Simulation summary

Crystal; Symmetry; Case; Theory; Remark; Result
V2Mo3N6; P63/mcm; -; r2SCAN; -; incompressibility 272 GPa
Cd31TeSe24S8; Cm; -; HSEsol; -; mean atomic volume 27.3 Å³ per atom
YPt6Sb; P4/mmm, no. 123; -; r2SCAN; -; "lightness (L*) 79; CIELAB a* (+ red, − green) 1; CIELAB b* -3; CIE 1976 a,b chroma 3"
ordered Sc0.4Ga0.6N; Pm, no. 6; -; r2SCAN; -; mean atomic volume 12.2 Å³ per atom
Ni3Si (100) grown on KZnF3 (100), coincidence cell 2; -; -; r2SCAN+rVV10; this method failed a lab check: work of separation; work of separation per unit area 1.32 J/m^2
Cs2U2O7; C2/m, no. 12; +2.25% (001) biaxial strain; vdW-DF2; -; "strain energy Es 10.22 meV per atom; average in-plane normal stress (+ tensile, − compressive) 3.405 GPa"
Fe4Rh; I4/mmm; -; r2SCAN; -; Rh magnetic moment 0.97 μ_B
Y3Rh4Sn4; Immm, no. 71; Mössbauer hyperfine parameters of 119Sn; r2SCAN; -; average isomer shift relative to CaSnO3 or SnO2 1.72 mm/s